We ran r2SCAN on ordered Hg₀.₄Mg₀.₆S₀.₈Se₀.₂ (No. 160) and found that its cell volume V (hexagonal axes) is 740.5 Å³ and its number of atoms in the cell is 30.
When Na₃AsS₄ (sodium tetrathioarsenate) (No. 31) is calculated with PET-MAD-S 1.6 (machine-learned potential), the cell volume V (Z = 2) is 431.7 Å³.
When In₃Rb₂Br₉ (No. 164) is calculated with r²SCAN+rVV10, the cell volume V is 453.3 Å³ and the number of atoms in the cell is 14.
We ran r2SCAN on SrBe5N4 (I-4) and found that its cell volume V (Z = 2) is 161.4 Å³.
When Sr₂N₂Cl (No. 15) is calculated with HSE06, the cell volume V (Z = 4) is 400.4 Å³.
We ran r2SCAN on RbSr₂NaCl₆ (No. 146) and found that its cell volume V (hexagonal axes) is 964.9 Å³ and its number of formula units Z is 3.
We ran r²SCAN+D3(BJ) on W₄NbS₉Te (No. 160) and found that its cell volume V (hexagonal axes, Z = 3) is 844.0 Å³.
When AlInO₃ (No. 155) is calculated with LDA, the cell volume V (hexagonal axes) is 311.2 Å³ and the number of formula units Z is 6.